Calculated properties

KTl2TaSe4 in I-42m
functional: r2SCAN+rVV10
hole mass (in the ab plane): 0.50 m_e
hole mass (along c): 1.3 m_e

Sr5Rh2Bi in I4/mcm
functional: DFT (r2SCAN)
field gradient Vzz (Rh): -2.90 ×10²¹ V/m²
field gradient's asymmetry (Rh): 0.02
field gradient Vzz (Bi): 3.16 ×10²¹ V/m²
field gradient's asymmetry (Bi): 0.00
quadrupole coupling size (Bi): 32.3 MHz
highest NQR line (Bi): 5.38 MHz

CaY5Pd6 in Immm
functional: DFT (r2SCAN)
reflectance (450 nm): 35 %
reflectance (550 nm): 51 %
reflectance (633 nm): 64 %
reflectance (650 nm): 64 %

LiErIn2Cl6 in P21/c
functional: r2SCAN+rVV10
mean electron effective mass: 0.68 electron masses

Au6Zn5Al in C2/m
functional: DFT (r2SCAN)
interband ε2 (3 eV): 9.3
interband ε2 (5 eV): 3.3

Cu4PtO5 in P2/m, temp. 300 K
functional: DFT (r2SCAN)
lattice thermal conductivity within one 100 nm grain (a): 17 W/(m K)
lattice thermal conductivity within one 100 nm grain (b): 15 W/(m K)
lattice thermal conductivity within one 100 nm grain (c): 16 W/(m K)

L12 lanthanum tristannide in Pm-3m
functional: DFT (r2SCAN)
mean Bader charge (La): 1.35 e
mean Bader charge (Sn): -0.45 e

LaPdPtGa in P-6m2
functional: DFT (r2SCAN)
width of hyperbolic range: 0.00 eV
mean interband ε2 from 800 to 2500 nm: 36

Sr6SbP3 in P21/m
functional: HSE06 with spin–orbit coupling
undoped carriers of each sign (900 K): 3.5e+16 per cm³

Pb3As2Te2S4 in R-3m
functional: r2SCAN shifted to the HSE06 gap with spin–orbit coupling
computed onset above band gap: 0.20 eV
onset of direct absorption at 10 per μm: 1.27 eV
direct absorption at 589 nm: 58 per μm
efficiency of an ideal solar cell 0.5 μm thick by direct absorption: 11.0 %

KAgY2F8 in Pmmm
functional: DFT (r2SCAN)
distance to the next valence band: 0.00 eV

HfTe in Pnma
functional: DFT (r2SCAN)
net magnetic moment: 0.00 μB per atom